Computed values

* Cs4Rb4ZnHgBi4 (C2/m): r2SCAN+D3(BJ) average electron effective mass 0.25 mₑ
* Sc-Rh-In compound Sc5Rh2In4 (Pbam, #55), (100) slab, top layer Sc, then In: r²SCAN work function Φ 3.69 eV
* Ta-Pt-Zn compound TaPt3Zn2 (P4/mmm, #123): r²SCAN imaginary part of the dielectric constant due to interband transitions at 3 eV 12, imaginary part of the dielectric constant due to interband transitions at 5 eV 8.2
* Cu2PuCl8 (copper plutonium chloride) (P-1, #2): r2SCAN+rVV10 shifted to the HSE06 gap calculated energy difference ΔE (absorption onset minus band gap) 0.14 eV, lowest photon energy with direct absorption coefficient α_dir ≥ 10 μm⁻¹ 2.76 eV, direct optical absorption coefficient α at λ = 589 nm 0.00 per μm, ideal solar cell efficiency for a 0.5 μm thick absorber with direct absorption only 14.1 %
* Mg-Pt-In compound MgPtIn (F-43m, #216): r²SCAN volume per atom 21.0 Å^3/atom
* ordered Sr0.5Ca0.5F2 (P4/nmm, #129), periodic 4/4 multilayer: DD-PBE0 calculated electronic band gap 12.15 eV
* (10-10) C14 MoBe2 surface, top layer a half-occupied layer of Be, then 2 Be and Mo2Be: r²SCAN specific surface energy 3.27 J/m2
* La-Pt-Ga compound La2PtGa7 (P4mm, #99): r²SCAN average La Bader charge 1.52 e, average Pt Bader charge -1.54 e, average Ga Bader charge -0.21 e
* lanthanum fluoride (Pmmn, #59), electrons in the conduction band: r2SCAN + spin-orbit coupling (remark: The electrons are so heavy that they may hop rather than move in bands, which the calculation assumes) thermopower at 300 K for a doping level of 1e+18 cm⁻³ -730 uV/K, thermopower at 300 K for a doping level of 1e+19 cm⁻³ -532 uV/K, thermopower at 300 K for a doping level of 1e+20 cm⁻³ -336 uV/K, thermopower at 300 K for a doping level of 1e+21 cm⁻³ -155 uV/K
* Zr-Cu-Zn compound Zr2CuZn3 (P63/mmc, #194): r²SCAN colour parameter L* 78, redness (a*) 0.00, b* coordinate in CIELAB colour space 5, chroma in the CIE L*a*b* colour space 5
* Bi3InO7 (bismuth indium oxide) (C2221, #20): r2SCAN + spin-orbit coupling (remark: The undoped crystal's own electrons and holes change the coefficient by 10 μV/K or more up to 10¹⁹ per cm³ at 300 K, up to 10²⁰ at 600 K and up to 10²¹ at 900 K, and the second set's often at heavier doping and lower temperature too. Those values, of which some even have their sign reversed, hang on the gap, and on giving electrons and holes the same relaxation time. r2SCAN usually makes a gap too narrow. HSE06 gives these bands a gap of 0.39 eV) thermoelectric power of the undoped crystal at 300 K with density-of-states scattering -228 uV/K, thermoelectric power of the undoped crystal at 600 K with density-of-states scattering -32 uV/K, thermoelectric power of the undoped crystal at 900 K with density-of-states scattering 61 uV/K
* Mn-Fe-Ni compound MnFeNi14 (P4/mmm, #123): r²SCAN per-atom electron population of the occupied Mn(3d) states 5.7, band center ε_3d − EF of occupied Mn states -2.68 eV, per-atom electron population of the occupied Fe(3d) states 6.6, band center ε_3d − EF of occupied Fe states -3.60 eV, per-atom electron population of the occupied Ni(3d) states 8.8, band center ε_3d − EF of occupied Ni states -2.35 eV
* Ba3Sb2O (Pbam, #55), neutral Sb vacancy (VSb), Wyckoff position 4h (0.11, 0.98, 0.5), in the Sb-rich limit: r2SCAN+rVV10 formation enthalpy 1.79 eV
* CdZn3O4 (Pmn21), holes: r2SCAN + spin-orbit coupling (remark: The undoped crystal's own electrons and holes change the coefficient by 10 μV/K or more up to 10¹⁹ per cm³ at 900 K, and the second set's often at heavier doping and lower temperature too. Those values, of which some even have their sign reversed, hang on the gap, and on giving electrons and holes the same relaxation time. r2SCAN usually makes a gap too narrow. HSE06 gives these bands a gap of 1.98 eV) maximum power factor per unit relaxation time (PF/τ) for Seebeck magnitudes ≥ 100 μV/K at 300 K 12 ×10¹⁰ W/(m K² s)
* K2MnI2Br2 (C2/m, #12): r2SCAN+U+rVV10 absolute value of the spin moment μS at the Mn site (SOC included) 4.50 μ_B
* Zr-Ru-Al compound ZrRuAl (P-62m, #189): MS-B86bl calculated electronic band gap 0.00 eV
* Sr2Ca5Sn3N2 (Cmmm): r²SCAN electronic density of states N(EF) with SO coupling 0.09 per eV per atom
* Ca5Al2Sb (calcium aluminum antimonide) (I4/mcm, #140): r²SCAN per-atom electron population of the occupied Al(3p) states 3.3, band center ε_3p − EF of occupied Al states -1.28 eV, per-atom electron population of the occupied Sb(5s) states 1.8, band center ε_5s − EF of occupied Sb states -9.28 eV, per-atom electron population of the occupied Sb(5p) states 4.9, band center ε_5p − EF of occupied Sb states -2.45 eV
* FrKTe4 (P4/mmm): r2SCAN+rVV10 density of states at the Fermi energy 0.27 per eV per atom
* ordered Mg0.5Hg0.25Zn0.25Se (I-42m, #121): r2SCAN+rVV10 (remark: without LO-TO splitting) highest optical phonon frequency at Γ 292 1/cm
* KNaBa7Al12O24Te (R3m, #160): r²SCAN E_f -3.12 eV/atom
* Cs2InI5 (cesium indium iodide) (P4/mmm, #123): PBEsol volume per atom 48.9 Å^3/atom
* cobalt-iron-boron metallic glass (61 at.% Co, 5 at.% Fe and 34 at.% B): r²SCAN (remark: a learned potential made the glass; this method failed its lab check) κL(300 K) 0.90 W/(m·K)
* WO(P2O7) (Pnma, #62), free holes: HSE06 + spin-orbit coupling (remark: The holes are so heavy that they may hop rather than move in bands, which the calculation assumes) maximum PF/τ at 300 K 4.4 ×10¹⁰ W/(m K² s), maximum PF/τ at 600 K 5.5 ×10¹⁰ W/(m K² s), maximum PF/τ at 900 K 5.7 ×10¹⁰ W/(m K² s)